DFT (r2SCAN) predicts that Ti4ZnSn intermetallic [Pmmn] has an energy above the ground-state hull of 101 meV/atom, an atomization energy per atom of 4.13 eV per atom, a D(EF) of 0.39 per eV per atom, a Sommerfeld constant without mass enhancement of 5.46 mJ/(mol K²), a density of 6.01 g/cm^3 and a formation energy E_f calculated with spin–orbit coupling (SOC) of -0.215 eV per atom.
DFT (r2SCAN) predicts that La3GaSn6 intermetallic [Cmmm] has an energy above the ground-state hull of 34 meV/atom, an atomization energy per atom of 4.08 eV per atom, a D(EF) of 0.59 per eV per atom, a Sommerfeld constant without mass enhancement of 13.8 mJ/(mol K²), a density of 7.05 g/cm^3 and a formation energy E_f calculated with spin–orbit coupling (SOC) of -0.662 eV per atom.
DFT (r2SCAN) gives V10Ga6N [P-31m] an energy above the ground-state hull of 0.0 meV/atom, an atomization energy per atom of 4.47 eV per atom, a D(EF) of 0.43 per eV per atom, a Sommerfeld constant without mass enhancement of 17.2 mJ/(mol K²) and a density of 6.97 g/cm^3.
DFT (r2SCAN) predicts that BaPtGe [P213] has an energy above the ground-state hull of 0.0 meV/atom, an atomization energy per atom of 4.89 eV per atom, a D(EF) of 0.21 per eV per atom, a Sommerfeld constant without mass enhancement of 1.44 mJ/(mol K²), a density of 8.59 g/cm^3 and a formation energy E_f calculated with spin–orbit coupling (SOC) of -1.000 eV per atom.
DFT (r2SCAN) predicts that VRh3Pt12 intermetallic [P4/mmm] has an energy above the ground-state hull of 32 meV/atom, an atomization energy per atom of 5.72 eV per atom, a D(EF) of 1.36 per eV per atom, a Sommerfeld constant without mass enhancement of 51.4 mJ/(mol K²), a density of 18.83 g/cm^3 and a formation energy E_f calculated with spin–orbit coupling (SOC) of -0.146 eV per atom.
DFT (r2SCAN) predicts that rhodium gallium antimonide (Rh4GaSb) [Cmcm] has an energy above the ground-state hull of 37 meV/atom, an atomization energy per atom of 4.92 eV per atom, a D(EF) of 0.70 per eV per atom, a Sommerfeld constant without mass enhancement of 9.84 mJ/(mol K²), a density of 11.24 g/cm^3 and a formation energy E_f calculated with spin–orbit coupling (SOC) of -0.389 eV per atom.
DFT (r2SCAN) predicts that Fe2ZnAl3 [P4/mmm] has an energy above the ground-state hull of 81 meV/atom, an atomization energy per atom of 3.72 eV per atom, a D(EF) of 0.38 per eV per atom, a Sommerfeld constant without mass enhancement of 5.40 mJ/(mol K²) and a density of 5.58 g/cm^3.
DFT (r2SCAN) gives La2Pd5Au5 intermetallic [Pmmm] an energy above the ground-state hull of 25 meV/atom, an atomization energy per atom of 4.45 eV per atom, a D(EF) of 0.30 per eV per atom, a Sommerfeld constant without mass enhancement of 8.4 mJ/(mol K²), a density of 12.65 g/cm^3 and a formation energy E_f calculated with spin–orbit coupling (SOC) of -0.670 eV per atom.
DFT (r2SCAN) predicts that Co7Al3 [C2/m] has an energy above the ground-state hull of 34 meV/atom, an atomization energy per atom of 4.67 eV per atom, a D(EF) of 0.51 per eV per atom, a Sommerfeld constant without mass enhancement of 12.0 mJ/(mol K²) and a density of 7.17 g/cm^3.
DFT (r2SCAN) gives Cu2Au3Zn4 intermetallic [Immm] an energy above the ground-state hull of 95 meV/atom, an atomization energy per atom of 2.75 eV per atom, a D(EF) of 0.33 per eV per atom, a Sommerfeld constant without mass enhancement of 6.93 mJ/(mol K²), a density of 12.11 g/cm^3 and a formation energy E_f calculated with spin–orbit coupling (SOC) of -0.100 eV per atom.
DFT (r2SCAN) gives VP4 [C2/c] an energy above the ground-state hull of 21 meV/atom, an atomization energy per atom of 4.07 eV per atom, a D(EF) of 0.24 per eV per atom, a Sommerfeld constant without mass enhancement of 2.90 mJ/(mol K²) and a density of 3.56 g/cm^3.
DFT (r2SCAN) predicts that La4Ir3Ga16 [P4/mmm] has an energy above the ground-state hull of 22 meV/atom, an atomization energy per atom of 4.26 eV per atom, a D(EF) of 0.16 per eV per atom, a Sommerfeld constant without mass enhancement of 9.0 mJ/(mol K²), a density of 8.33 g/cm^3 and a formation energy E_f calculated with spin–orbit coupling (SOC) of -0.668 eV per atom.